* monoclinic Ga2O3, O_i-O_i pair: PBE0 association energy (energy cost of separating the pair) for (O_i-O_i)•• formed from O_i• + O_i• 0.02 eV, association energy (energy cost of separating the pair) for (O_i-O_i)× formed from O_i× + O_i× 0.25 eV, association energy (energy cost of separating the pair) for (O_i-O_i)′′ formed from O_i′′ + O_i× 1.06 eV